With HSE, we obtain for La6Ge2TeSe3 (C2/m) a theoretical band gap with spin-orbit coupling of 0.00 eV.

With HSE, we obtain for Bi2SbAs (R3m) a theoretical band gap with spin-orbit coupling of 0.00 eV.

With r2SCAN+U+rVV10, we obtain for NaTl3V2Cl9 (C2/m) a theoretical band gap with spin-orbit coupling of 0.00 eV.

Calculations on Hf3Ni7 (P-1) with r²SCAN yield a theoretical band gap with spin-orbit coupling of 0.00 eV.

Calculations on HfPd3 (Pm-3m) with r²SCAN yield a theoretical band gap with spin-orbit coupling of 0.00 eV.

With r²SCAN, we obtain for Hf3Zr3VBi2 (P-62m) a theoretical band gap with spin-orbit coupling of 0.00 eV.

Calculations on NiTeSe4 (C2/m) with r2SCAN+rVV10 yield a theoretical band gap with spin-orbit coupling of 0.00 eV.

Calculations on Ca7CdZr12O32 (Cm) with HSE yield a theoretical band gap with spin-orbit coupling of 5.38 eV.

With r2SCAN+rVV10, we obtain for Y5RhTe4 (I4/mmm) a theoretical band gap with spin-orbit coupling of 0.00 eV.

Calculations on Zn7Be24SnTe32 (P-43m) with r2SCANh yield a theoretical band gap with spin-orbit coupling of 1.40 eV, a density of 5.18 g/cm³ and an energy above competing phases of 54 meV/atom.

With r²SCAN, we obtain for Rb4SrPu3O12 (Im-3m) a theoretical band gap with spin-orbit coupling of 0.15 eV.

Calculations on Y2RhIr3Ge4 (P-4m2) with r²SCAN yield a theoretical band gap with spin-orbit coupling of 0.00 eV.

Calculations on Sr2Pd4BiSb3 (P-4m2) with HSE yield a theoretical band gap with spin-orbit coupling of 0.00 eV.

With HSE, we obtain for Cs4TlCa3Br12 (Im-3m) a theoretical band gap with spin-orbit coupling of 0.63 eV.

Calculations on TiTaMn (I4mm) with r²SCAN yield a theoretical band gap with spin-orbit coupling of 0.00 eV.

Calculations on Mg4Rh2SnGe (P-6m2) with r²SCAN yield a theoretical band gap with spin-orbit coupling of 0.00 eV.

Calculations on Sc6RuSn2 (P-62m) with r²SCAN yield a theoretical band gap with spin-orbit coupling of 0.00 eV.

Calculations on La3Pt7Ga4 (C2/m) with r²SCAN yield a theoretical band gap with spin-orbit coupling of 0.00 eV.

With HSE, we obtain for Ag2SnSbS4 (Pmn2_1) a theoretical band gap with spin-orbit coupling of 0.00 eV.

With r²SCAN, we obtain for Sr3RhAu2 (Pnma) a theoretical band gap with spin-orbit coupling of 0.00 eV.

With r²SCAN, we obtain for Mn2PtGe (P4/mmm) a theoretical band gap with spin-orbit coupling of 0.00 eV.

Calculations on La3NiPt8 (Cm) with r²SCAN yield a theoretical band gap with spin-orbit coupling of 0.00 eV.

With r²SCAN, we obtain for WPd6Cu (P4/mmm) a theoretical band gap with spin-orbit coupling of 0.00 eV.

With HSE, we obtain for a statistically disordered mixed crystal of Sr0.125Ca0.875SnO3 (Pnma) a theoretical band gap with spin-orbit coupling of 4.08 eV, a theoretical least direct gap of 4.29 eV and a theoretical gap bowing of 0.23 eV.